According to r2SCAN+rVV10 with HSE06 band edges, the orthorhombic Ba₂ZnBi₂ (110)/rhombohedral RbTmS₂ (0001) heterointerface (remark: 4f levels left out) has a valence band discontinuity ΔEv (positive if higher in Ba₂ZnBi₂) of 2.63 eV and a conduction band discontinuity ΔEc (positive if higher in Ba₂ZnBi₂) of -0.520 eV.
At the r2SCAN level, Ga₄Al (space group P4/mmm, No. 123) shows a ρλ along the worst axis of 8.98 ×10⁻¹⁶ Ω m².
At the r2SCAN with spin–orbit coupling level, C₄H₁₂F₂Ga₂N₂O₈P₂ (space group P1̄, No. 2) shows a spin splitting of the valence band of 0.00 meV, a valence-band spin-splitting coefficient α of 0.00 eV Å, a spin splitting ΔCB of 0.00 meV and a spin-splitting coefficient α for conduction electrons of 0.00 eV Å.
According to r2SCAN, K₂SiN₂(110) (space group Ibam, No. 72) has an electron work function of 1.6 eV.
According to r2SCAN, Gd₃Ni₂B₂N₃(110) (space group I4/mmm, No. 139) has a surface energy γ of 1.4 J m-2.
At the r2SCAN+rVV10 level, orthorhombic RuB₂ (110) on top of orthorhombic Sb₂Se₃ (101) (remark: this method failed a lab check: work of separation) shows a work of separation W_sep of 1.36 J m-2.
At the r2SCAN level, the (10-12) surface of AgSc(TeO3)2 (space group P-3m1) shows a surface energy γ of 0.3 J m-2.
According to r2SCAN+U, AlVO3 (space group P-1) has an rms vibrational amplitude of Al in the a direction at 298 K of 0.057 Å, a u_rms(Al) along b at 298 K of 0.058 Å, a u_rms,∥c(Al, 298 K) of 0.059 Å, an rms vibrational amplitude of V in the a direction at 298 K of 0.055 Å, a u_rms(V) along b at 298 K of 0.056 Å and a u_rms,∥c(V, 298 K) of 0.056 Å.
According to HSE06+D3(BJ), TiAs2O6Cl2 (space group P-3) (remark: without LO-TO splitting) has a highest Γ-point phonon frequency of 982 cm^-1.
At the HISS level, a neutral Mg-on-Pd antisite in SrMg4Pd2 (space group P42/mnm) (28-atom cell) shows a DOS near EF (about ±0.4 eV) of 0.345 states/eV per atom.
According to r2SCAN+rVV10, C₆H₉Cl₃N₂O₅Sn (space group P1̄, No. 2) has a N 2p orbital occupancy per atom of 3.6, a centre of gravity of the occupied N 2p states with respect to the top of the valence band of -6.25 eV, a H 1s orbital occupancy per atom of 0.5, a centre of gravity of the occupied H 1s states with respect to the top of the valence band of -6.18 eV, a Sn 5s orbital occupancy per atom of 0.9 and a centre of gravity of the occupied Sn 5s states with respect to the top of the valence band of -8.54 eV.
At the PBEsol level, Ni₅CuIn₂ (space group R3̄m, No. 166) (remark: without LO-TO splitting) shows a highest Γ-point phonon frequency of 240 cm^-1.
At the r2SCAN level, Fe₆Ge₅(001) (space group C2/m, No. 12) (terminated by Fe over 2 Ge and, on the other side, terminated by 2 Ge over 2 Fe) shows a mean E_surf of 1.29 J m-2 and a mean direction-averaged surface stress (tensile positive) of 1.1 N/m.
According to DD-RSH-CAM with spin-orbit coupling, GeSi₅ (space group I4̄m2, No. 119) has a theoretical difference between the lowest direct and fundamental band gaps (E_dir − Eg) in DD-RSH-CAM of 0.08 eV.
According to r2SCAN, the (100) surface of HfVSi (space group P4/nmm) (ending in HfVSi over HfVSi) has a surface energy γ of 2.8 J m-2.
According to r2SCAN+rVV10, Eu₄OBr₆(112̄0) (space group P6₃mc, No. 186) (terminated by Br (out of EuBr₂) over EuBr (out of EuBr₂) and Eu₂OBr₂) has a surface energy γ of 0.4 J m-2.